First-principles data

| formula | space group | method | remark | energy of mixing from TeS2 and NbS2 in the C2 structure [meV/atom] |
|---|---|---|---|---|
| NbTeS4 | C2/m, No. 12 | LDA | doubtful: it includes the strain energy of another functional's geometry | 55.13 |